DFT results

r2SCAN gives hexagonal ErLiGe (space group P$\bar{6}$2m, No. 189) a S$_{vib}$(50 K) of 10.5 J/(mol K), a S$_{vib}$(100 K) of 32.4 J/(mol K), a S$_{vib}$(200 K) of 68.4 J/(mol K), a S$_{vib}$(298 K) of 94.2 J/(mol K), a S$_{vib}$(600 K) of 143.7 J/(mol K) and a S$_{vib}$(1000 K) of 181.2 J/(mol K).

r²SCAN+rVV10, harmonic predicts that trigonal Zr$_7$N$_6$Cl$_2$ (space group P$\bar{3}$m1, No. 164) has an upper edge divided by lower edge of the lowest-frequency gap in the r2SCAN phonon spectrum (set to 1 without a gap) of 1.28, a zero-point energy (r2SCAN) of 56.5 meV atom⁻¹ and a harmonic vibrational entropy at 298 K from r2SCAN of 321 J/(mol K).

r²SCAN+rVV10 predicts that monoclinic Sr$_6$P$_2$NSe (space group P2$_1$/c, No. 14) has an energy above the hull (EAH) of 94 meV atom⁻¹, an atomisation energy per atom of 3.88 eV/atom, an electronic density of states at the Fermi level N(E$_F$) of 0.15 per eV per atom, a band value of the electronic specific heat coefficient of 3.6 mJ/(mol K²) and a D$_{calc}$ of 3.88 g/cm^3.

r2SCAN gives orthorhombic AlCu$_2$TeSe$_2$ (space group Cmc2$_1$, No. 36) an energy above the hull (EAH) of 83 meV atom⁻¹, an atomisation energy per atom of 3.57 eV/atom, an electronic density of states at the Fermi level N(E$_F$) of 0.52 per eV per atom, a band value of the electronic specific heat coefficient of 7.44 mJ/(mol K²), a D$_{calc}$ of 5.30 g/cm^3 and an energy of formation including the spin-orbit interaction of -0.446 eV/atom.

r2SCAN predicts that hexagonal CoZr$_3$Hf$_3$As$_2$ (space group P$\bar{6}$2m, No. 189) has an energy above the hull (EAH) of 0.0 meV atom⁻¹, an atomisation energy per atom of 5.97 eV/atom, an electronic density of states at the Fermi level N(E$_F$) of 0.67 per eV per atom, a band value of the electronic specific heat coefficient of 14.22 mJ/(mol K²), a D$_{calc}$ of 9.88 g/cm^3 and an energy of formation including the spin-orbit interaction of -0.790 eV/atom.

r²SCAN+rVV10 predicts that a-Se$_{56}$Sb$_{39}$Ag$_5$ (remark: a learned potential made the glass) has a phonon contribution to the entropy at 300 K of 5.51 k_B per atom and a zero-point energy per atom of 21.2 meV atom⁻¹.

r2SCAN predicts that tetragonal Sn$_6$Mn$_4$La (space group I$\bar{4}$2m, No. 121) has an energy above the hull (EAH) of 97 meV atom⁻¹, an atomisation energy per atom of 3.46 eV/atom, an electronic density of states at the Fermi level N(E$_F$) of 0.67 per eV per atom, a band value of the electronic specific heat coefficient of 17.4 mJ/(mol K²), a D$_{calc}$ of 7.22 g/cm^3 and an energy of formation including the spin-orbit interaction of -0.147 eV/atom.

r2SCAN predicts that orthorhombic Sn$_6$Ag$_3$La$_2$ (space group Cmcm, No. 63) has an energy above the hull (EAH) of 0.0 meV atom⁻¹, an atomisation energy per atom of 3.71 eV/atom, an electronic density of states at the Fermi level N(E$_F$) of 0.39 per eV per atom, a band value of the electronic specific heat coefficient of 10.0 mJ/(mol K²), a D$_{calc}$ of 7.65 g/cm^3 and an energy of formation including the spin-orbit interaction of -0.434 eV/atom.